PbSe₂O₆ (#14) was studied in DFT (r2SCAN), where its electron mass (at 16° from the normal to the bc plane) equals 0.50 m_e, its electron mass (along b) equals 0.66 m_e and its electron mass (at 16° from c) equals 1.9 m_e.

Within DFT (r2SCAN), PtPd₉Hf₂ (#123) is found to have a states at the Fermi level of 0.53 per eV per atom.

Within r2SCAN+rVV10, Hf₄InTe₈ (#166) is found to have an electrons per atom (filled shells, Te 5p) of 4.4 and a band centre from the Fermi level (filled shells, Te 5p) of -3.30 eV.

Na3Ho2BiO6 (C2/m) was studied in DFT (r2SCAN) (remark: 4f levels left out), where its calculated band gap equals 3.77 eV.